First-principles data

r2SCAN+rVV10 run on Ba2 Br2 Mg1 S2 in I4/mmm, No. 139 finished: energy above the ground-state hull = 22 meV/atom, atomization energy per atom = 4.46 eV/atom, theoretical density = 4.29 g/cm^3
r2SCAN+rVV10 run on ordered Cs1.5K0.5TeO3 in P-3m1, No. 164 finished: energy above the ground-state hull = 0.0 meV/atom, atomization energy per atom = 3.79 eV/atom, theoretical density = 4.55 g/cm^3, ΔE_f with SOC = -1.671 eV/atom
r2SCAN meta-GGA run on sodium yttrium tetrafluoride in P4/mmm, No. 123 finished: energy above the ground-state hull = 19 meV/atom, atomization energy per atom = 5.44 eV/atom, theoretical density = 3.99 g/cm^3 [expt.: NaYF4 (β, fluorite structure, Fm-3m): density 3.87 g/cm³ (298 K)]
r2SCAN+rVV10 run on C20H22O4 in C2, No. 5 finished: energy above the ground-state hull = 205 meV/atom, atomization energy per atom = 4.89 eV/atom, theoretical density = 1.34 g/cm^3
r2SCAN+rVV10 run on CsLuGeSe3 in P21/m finished: energy above the ground-state hull = 15 meV/atom, atomization energy per atom = 4.34 eV/atom, theoretical density = 5.48 g/cm^3
r2SCAN+rVV10 run on F2 O1 Sn2 in C2/m, No. 12 finished: energy above the ground-state hull = 15 meV/atom, atomization energy per atom = 4.35 eV/atom, theoretical density = 5.37 g/cm^3, ΔE_f with SOC = -2.028 eV/atom [expt.: density 5.11 g/cm³ (single crystal, measured density)]
r2SCAN meta-GGA run on ruthenium hafnium silicide Ru2HfSi in Fm-3m, No. 225 finished: energy above the ground-state hull = 0.0 meV/atom, atomization energy per atom = 6.75 eV/atom, theoretical density = 11.69 g/cm^3, ΔE_f with SOC = -0.847 eV/atom
r2SCAN+rVV10 run on Tl3PmSe3 in P21/m (remark: 4f levels left out) finished: energy above the ground-state hull = 12 meV/atom, theoretical density = 7.26 g/cm^3, ΔE_f with SOC = -1.037 eV/atom
r2SCAN meta-GGA run on potassium strontium uranium oxide K4SrU3O12 in Im-3m, No. 229 finished: energy above the ground-state hull = 0.0 meV/atom, atomization energy per atom = 5.82 eV/atom, theoretical density = 5.80 g/cm^3, ΔE_f with SOC = -3.075 eV/atom
r2SCAN meta-GGA run on scandium gallium aluminum sulfide ScGaAl2S6 in C2/c, No. 15 finished: energy above the ground-state hull = 89 meV/atom, atomization energy per atom = 4.47 eV/atom, theoretical density = 2.95 g/cm^3
r2SCAN+rVV10 run on S1 Se1 Zr1 in Pmn21, No. 31 finished: energy above the ground-state hull = 5 meV/atom, atomization energy per atom = 5.60 eV/atom, theoretical density = 4.54 g/cm^3
r2SCAN+rVV10 run on Ag3AsSe4 in Pmn21 finished: energy above the ground-state hull = 39 meV/atom, atomization energy per atom = 3.01 eV/atom, theoretical density = 6.03 g/cm^3
r2SCAN+rVV10 run on C9H5N2NiS2 in C2/c, No. 15 finished: energy above the ground-state hull = 381 meV/atom, atomization energy per atom = 5.18 eV/atom, theoretical density = 1.83 g/cm^3
r2SCAN+U run on CoCrF5 in Immm finished: energy above the ground-state hull = 68 meV/atom, theoretical density = 3.85 g/cm^3
r2SCAN+rVV10 run on Cl2 O1 Os1 in Immm, No. 71 finished: energy above the ground-state hull = 0.0 meV/atom, atomization energy per atom = 4.40 eV/atom, theoretical density = 6.32 g/cm^3, cohesive energy E_c including the spin-orbit interaction = 4.30 eV/atom
r2SCAN+rVV10 run on P2 S6 Ti1 in Fdd2, No. 43 finished: energy above the ground-state hull = 0.0 meV/atom, atomization energy per atom = 4.07 eV/atom, theoretical density = 2.25 g/cm^3